First-principles data

| Formula | Symmetry | Case | Method | Remark | Result |
|---|---|---|---|---|---|
| amorphous Si–Zr–O–N (30.4 at.% Si, 8.6 at.% Zr, 27.5 at.% O and 33.6 at.% N) | - | - | r2SCAN+rVV10 | a learned potential made the glass | specific mass 3.40 g/cm^3 |
| Sn₆AlIn₁₁Zn₅MnSb₂₄ | P1 | - | r2SCAN+rVV10 | - | volumetric mass density 5.61 g/cm^3; decomposition energy ΔEd (compound minus competing phases) 15 meV/atom; atomization energy per atom 2.90 eV atom⁻¹; D(EF) 0.00 per eV per atom |
| Ga₂Ru₂MnGe | P4mm | - | DFT-r2SCAN | - | volumetric mass density 9.34 g/cm^3; decomposition energy ΔEd (compound minus competing phases) 113 meV/atom; atomization energy per atom 4.49 eV atom⁻¹; D(EF) 0.37 per eV per atom |
| amorphous Ta₁₃.₇W₅.₈Ti₃.₂Te₆.₄O₇₀.₉ | - | - | r2SCAN+rVV10 | a learned potential made the glass | gravimetric density 6.341 g/cm^3; Young's modulus (Y) 70.205 GPa; average cation coordination 5.135; mean bond distance 1.929 Å; energy of formation -2.502 eV atom⁻¹ |
| BaSr2MoSe6 | I4/mcm | - | DFT-r2SCAN | - | volumetric mass density 4.97 g/cm^3; decomposition energy ΔEd (compound minus competing phases) 249 meV/atom; atomization energy per atom 4.06 eV atom⁻¹ |
| RuSnNi₂O₆ | C2 | - | r2SCAN+U+rVV10 | - | volumetric mass density 6.36 g/cm^3; decomposition energy ΔEd (compound minus competing phases) 164 meV/atom |
| GeSiH₂ | P2₁3 | - | DFT-r2SCAN | - | volumetric mass density 2.70 g/cm^3; decomposition energy ΔEd (compound minus competing phases) 98 meV/atom; atomization energy per atom 3.21 eV atom⁻¹ |
| Al₈Fe₄Ce | I4/mmm | - | DFT-r2SCAN | - | volumetric mass density 4.99 g/cm^3 |
| MgGe₂P₂Cl₂ | R-3m | - | r2SCAN+rVV10 | - | volumetric mass density 3.20 g/cm^3; decomposition energy ΔEd (compound minus competing phases) 16 meV/atom; atomization energy per atom 3.76 eV atom⁻¹ |
| Pd₅P₈S₂ | P2₁/c | - | r2SCAN+rVV10 | - | volumetric mass density 5.41 g/cm^3; decomposition energy ΔEd (compound minus competing phases) 9 meV/atom; atomization energy per atom 4.27 eV atom⁻¹ |
| VMnIrZn | F-43m | - | DFT-r2SCAN | - | volumetric mass density 11.1 g/cm^3 |
| VCo | Pm-3m | - | DFT-r2SCAN | - | volumetric mass density 7.55 g/cm^3; atomization energy per atom 4.82 eV atom⁻¹ |
| AlCo₄Mn₃ | Cmmm | Cmmm order with 33% unlike pairs | DFT-r2SCAN | - | volumetric mass density 7.768 g/cm^3; average nearest-neighbor distance 2.452 Å |
| MoRuAl₂Se₆ | P-1 | no spin | r2SCAN+rVV10 | - | volumetric mass density 5.45 g/cm^3; atomization energy per atom 4.21 eV atom⁻¹ |
| amorphous Hf50Si40Nb10 oxide | - | - | r2SCAN+rVV10 | a learned potential made the glass | specific mass 5.85 g/cm^3 |
| BiY₅P₄ | I4/m | - | r2SCAN+rVV10 | - | volumetric mass density 5.29 g/cm^3; decomposition energy ΔEd (compound minus competing phases) 67 meV/atom; atomization energy per atom 5.52 eV atom⁻¹; D(EF) 0.09 per eV per atom |
| amorphous Hf–Al–O–N (30.7 at.% Hf, 3.8 at.% Al, 62.2 at.% O and 3.3 at.% N) | - | - | r2SCAN+rVV10 | a learned potential made the glass | gravimetric density 9.013 g/cm^3; Young's modulus (Y) 165.138 GPa; average cation coordination 6.179; mean bond distance 2.087 Å; energy of formation -3.571 eV atom⁻¹ |
| PtRe₂C | P6₃/mmc | - | DFT-r2SCAN | - | volumetric mass density 19.21 g/cm^3; atomization energy per atom 6.77 eV atom⁻¹; D(EF) 0.649 per eV per atom |
| Ga₂Si | C2 | - | DFT-r2SCAN | - | volumetric mass density 4.64 g/cm^3; decomposition energy ΔEd (compound minus competing phases) 68 meV/atom; atomization energy per atom 3.38 eV atom⁻¹; D(EF) 0.18 per eV per atom |
| Ag₄Ni₄Ge | I4/mmm | - | DFT-r2SCAN | - | volumetric mass density 9.629 g/cm^3; average nearest-neighbor distance 2.543 Å; unit-cell edge length a 8.122 Å; c 3.863 Å; average of the 12 shortest interatomic distances from the Ni site 2.673 Å |
| Al₃N₄H₃ | P2₁ | - | DFT-r2SCAN | - | volumetric mass density 2.50 g/cm^3; decomposition energy ΔEd (compound minus competing phases) 27 meV/atom; atomization energy per atom 4.78 eV atom⁻¹ |
| Sc₂Si₂Se | P-6m2 | - | DFT-r2SCAN | - | volumetric mass density 4.01 g/cm^3; decomposition energy ΔEd (compound minus competing phases) 107 meV/atom; atomization energy per atom 5.00 eV atom⁻¹; D(EF) 0.30 per eV per atom |
| AlCdNaF₆ | P6₃22 | - | r2SCAN+rVV10 | - | volumetric mass density 4.12 g/cm^3; decomposition energy ΔEd (compound minus competing phases) 50 meV/atom; atomization energy per atom 4.51 eV atom⁻¹ |
| Al₂Fe₂Ba₂Li₄As₅P | Pmm2 | - | DFT-r2SCAN | - | volumetric mass density 4.50 g/cm^3; decomposition energy ΔEd (compound minus competing phases) 16 meV/atom; atomization energy per atom 3.65 eV atom⁻¹; D(EF) 0.03 per eV per atom |
| AlMn₃Ti₄ | P4/mmm | - | DFT-r2SCAN | - | volumetric mass density 5.59 g/cm^3 |
| Sc2OsAu | P4/mmm | - | DFT-r2SCAN | - | volumetric mass density 11.07 g/cm^3; average nearest-neighbor distance 2.813 Å; unit-cell edge length a 3.249 Å; c 6.780 Å; average of the 14 shortest interatomic distances from the Au site 3.096 Å |
| Sc2TiO5 | Cmcm | - | DFT-r2SCAN | - | volumetric mass density 3.62 g/cm^3; atomization energy per atom 7.02 eV atom⁻¹ |
| GaKTe₂ | I-42d | - | DFT-r2SCAN | - | volumetric mass density 4.151 g/cm^3; average nearest-neighbor distance 2.848 Å; unit-cell edge length a 7.878 Å; c 9.385 Å; average distance from K to its 4 nearest neighbors 3.504 Å |
| V₂CePbO₈ | I-4m2 | - | r2SCAN+U+rVV10 | - | volumetric mass density 5.54 g/cm^3; decomposition energy ΔEd (compound minus competing phases) 3 meV/atom |
| HgMgSeS | R3m | - | r2SCAN+rVV10 | - | volumetric mass density 5.44 g/cm^3; decomposition energy ΔEd (compound minus competing phases) 99 meV/atom; atomization energy per atom 2.96 eV atom⁻¹ |
| Ta₄InSe₈ | R3m | - | DFT-r2SCAN | - | volumetric mass density 8.22 g/cm^3; decomposition energy ΔEd (compound minus competing phases) 10 meV/atom; atomization energy per atom 5.05 eV atom⁻¹ |
| amorphous SiAsTeSe (atomic ratio Si:As:Te:Se = 8:48:18:26) | - | - | r2SCAN+rVV10 | a learned potential made the glass | gravimetric density 4.592 g/cm^3; Young's modulus (Y) 19.038 GPa; average atomic coordination 2.643; mean bond distance 2.480 Å; energy of formation -0.014 eV atom⁻¹ |